DFT results

Formula & Symmetry & Functional & Remark & Result \\
\hline
CaPt2Zn3 & P6/mmm & DFT (PBEsol) & - & volume of the unit cell (6 atoms) 102.3 Å³; volume per atom 17.04 Å³ \\
SnReS3Se & #156 & PBE+D3(BJ) & - & volume of the unit cell 121.2 Å³; number of formula units Z 1; volume per atom 20.20 Å³ \\
VCl3 & R-3 & PBE+D3(BJ) & - & volume of the unit cell (hexagonal axes) 526.5 Å³; number of formula units Z 6; volume per atom 21.94 Å³ \\
ZnCd3STe3 & #8 & hybrid DFT (HSE06) & - & volume of the unit cell 495.2 Å³; number of formula units Z 2 \\
TiRuPtAl & #119 & SevenNet-0 (machine-learned potential) & doubtful: it relaxed to a cell whose proportions differ from the given one's by over 8% & volume of the unit cell 117.1 Å³; number of formula units Z 2 \\
NaCl-type stannous selenide & - & rev-vdW-DF2 & - & volume of the unit cell 218.9 Å³; number of atoms in the cell 8; volume per atom 27.36 Å³ \\
KNb3O8 (potassium triniobate) & #63 & hybrid DFT (HSE06) & - & volume of the unit cell (48 atoms) 729.1 Å³ \\
ordered Al0.75Ga0.25N & #221 & MS2 & - & volume of the unit cell (8 atoms) 69.12 Å³; volume per atom 8.640 Å³ \\